Task: estimate the r2SCAN result for SnMg2Y in P4/mmm, no. 123.
Answer: calculated energy gap 0.00 eV